Q: What does r2SCAN+rVV10 give for tetragonal NaBaIF$_{2}$ (P4mm, #99)?
A: The volume of the unit cell (Z = 1) is 135.2 Å³.

Task: estimate the MACE-MPA-0 (machine-learned potential) result for rhombohedral Cd$_{2}$MgZnSn$_{4}$O$_{12}$ (R3, #146).
Answer: volume of the unit cell (hexagonal axes) 755.0 Å³ and number of formula units Z 3

Q: What does DFT-r2SCAN give for wurtzite aluminum antimonide?
A: The volume of the unit cell is 117.9 Å³ and the number of formula units Z is 2.

Q: What does DFT-r2SCAN give for monoclinic Ni$_{3}$GeS$_{4}$ (C2, #5)?
A: The volume of the unit cell is 273.4 Å³ and the number of atoms in the cell is 16.

Q: What does DFT-r2SCAN give for TiVZn (P21/m)?
A: The volume of the unit cell is 89.82 Å³ and the number of formula units Z is 2.

Q: What does MACE-MPA-0 (machine-learned potential) give for hexagonal magnesium orthosilicate (P6$_{3}$mc, #186)?
A: The volume of the unit cell is 154.1 Å³, the number of formula units Z is 2 and the volume per atom is 11.01 Å³.

Q: What does DFT-r2SCAN give for monoclinic RbAgHfTe$_{2}$S (P2$_{1}$/m, #11)?
A: The volume of the unit cell is 353.0 Å³ and the number of atoms in the cell is 12.

Task: estimate the PBE+U result for monoclinic LaV$_{4}$Ag$_{3}$O$_{12}$ (C2/m, #12).
Answer: volume of the unit cell (40 atoms) 452.8 Å³